Formula & Space group & Functional & Remark & Magnetic moment [μB/formula unit] \\
\hline
trigonal Ag$_{6}$BiCo$_{3}$Sn$_{2}$ & P3m1 & HSE06 & doubtful; another spin order may be lower & 6.07 \\
monoclinic Ca$_{2}$GeN$_{4}$Si & Pc & r²SCAN & - & 0.00 \\
hexagonal GeMnPd & P$\bar{6}$2m & WC & - & 3.28 \\
tetragonal NbO$_{10}$V$_{3}$ & P$\bar{4}$m2 & r2SCAN+rVV10 & - & 0.00 \\
triclinic perovskite bismuth nickel oxide & - & PBE+U & - & 0.00 \\
monoclinic Al$_{3}$GeN$_{5}$Zn & Cm & r²SCAN & - & 0.00 \\
monoclinic Hf$_{9}$Mg$_{5}$N$_{14}$ & C2/m & r²SCAN & - & 0.00 \\
tetragonal O$_{4}$TaV & P$\bar{4}$m2 & rev-vdW-DF2 & another spin order may be lower & 2.00 \\